According to GGA-PBE, In4Ga4P2Sb3As3 in C2 has a unit-cell volume of 899.4 Å³, a number of formula units Z of 2 and a volume per atom of 28.11 Å³.
According to GGA-PBEsol, MgCdSi2Sb4 in I-4 has a volume of the conventional unit cell (16 atoms) of 476.7 Å³.
At the r²SCAN level, potassium silver hydride (KAgH2) in I4/mcm shows a cell volume of 273.9 Å³, a number of atoms in the cell of 16 and a volume per atom of 17.12 Å³.
According to LDA, antifluorite potassium selenide has a unit cell volume of 410.8 Å³, a number of atoms in the cell of 12 and a volume per atom of 34.24 Å³.
According to r²SCAN, intermetallic CoPt2 in I4_1/amd has a cell volume (24 atoms) of 340.3 Å³.
According to GGA-PBEsol, intermetallic CaCu5 in P6/mmm has a unit-cell volume of 87.22 Å³ and a number of atoms in the cell of 6.
According to r2SCAN+rVV10, lithium copper aluminum selenide (Li4CuAlSe4) in P2_1/m has a unit cell volume (Z = 2) of 367.4 Å³.
At the GGA-PBE level, Fe3P2O10 in C2/m shows a volume of the unit cell (Z = 2) of 347.7 Å³.
According to AM05, HgSe in P42/mnm has a conventional cell volume (8 atoms) of 247.4 Å³.
At the MACE-MPA-0 (machine-learned potential) level, strontium calcium ruthenium oxide (SrCaRu2O6) in I-42m shows a conventional cell volume of 243.9 Å³ and a number of atoms in the cell of 20.
At the r²SCAN level, zircon-type hafnium silicate shows a volume of the unit cell (24 atoms) of 258.7 Å³.
According to rVV10, GeBiSbTe4 in R3m has a conventional cell volume (hexagonal axes, Z = 3) of 700.9 Å³.
According to r²SCAN, intermetallic Mg5Ag4Ga in P4/mmm has a unit cell volume of 181.3 Å³ and a number of atoms in the cell of 10.
At the r2SCAN+rVV10 level, rubidium beryllium phosphide (RbBeP) in P2_1/m shows a unit-cell volume (6 atoms) of 153.5 Å³.
At the GGA-PBE level, CuAu-ordered GaAlN2 in P-4m2 shows a unit cell volume of 44.78 Å³, a number of atoms in the cell of 4 and a volume per atom of 11.20 Å³.
According to GGA-PBEsol, intermetallic Cu4PtAg4 in I4/mmm has a cell volume of 255.1 Å³ and a number of atoms in the cell of 18.
According to r2SCAN+U, Ni2GaOF5 in Pca2_1 has a cell volume V (36 atoms) of 385.6 Å³.
At the r2SCAN+rVV10 level, Si3As4 in I-42m shows a unit cell volume (Z = 2) of 301.7 Å³ and a volume per atom of 21.55 Å³.
At the r²SCAN level, NaErO2 in R-3m shows a unit cell volume (hexagonal axes, Z = 3) of 160.0 Å³.
According to r2SCAN+rVV10, zirconium tin sulfide (ZrSn2S4) in C2/m has a unit cell volume (Z = 2) of 339.4 Å³.
According to PET-OMAD-S (machine-learned potential), antiperovskite Sr3NSb in Pm-3m has a unit-cell volume of 135.1 Å³, a number of atoms in the cell of 5 and a volume per atom of 27.01 Å³.
According to GGA-PBE, Fe6ZnSn in P2/m has a cell volume V (8 atoms) of 107.2 Å³.
According to r2SCAN+rVV10, In2ZrBr6 in P21/c has a unit cell volume of 574.0 Å³, a number of atoms in the cell of 18 and a volume per atom of 31.89 Å³.
According to r²SCAN, germanium diiodide in Fd-3m has a unit-cell volume of 1791 Å³, a number of formula units Z of 16 and a volume per atom of 37.32 Å³.
According to GGA-PBEsol, rubidium oxide (RbO) in Immm has a unit cell volume of 173.5 Å³ and a number of atoms in the cell of 8.
At the MACE-MPA-0 (machine-learned potential) level, Na3SeO4H in P-43m shows a cell volume of 134.0 Å³ and a number of formula units Z of 1.
At the PET-OMAD-S (machine-learned potential) level, zinc-blende cadmium sulfide in F-43m shows a cell volume of 197.9 Å³, a number of atoms in the cell of 8 and a volume per atom of 24.74 Å³.
According to PET-OMAD-S (machine-learned potential), intermetallic Sc3Cu in Immm has a conventional cell volume of 159.4 Å³, a number of atoms in the cell of 8 and a volume per atom of 19.93 Å³.
According to EAM (force field), intermetallic Ta3Mo in Imma has a unit cell volume (Z = 4) of 277.2 Å³.
At the r²SCAN level, intermetallic Cs3RbAg2Bi2 in Pm shows a conventional cell volume (8 atoms) of 346.8 Å³.
At the HISS+SOC level, intermetallic VPd2Au in P4/mmm shows a unit cell volume (4 atoms) of 60.35 Å³.
According to GGA-PBE, LiPb2ReO6 in Fm-3m has a conventional cell volume of 511.7 Å³, a number of formula units Z of 4 and a volume per atom of 12.79 Å³.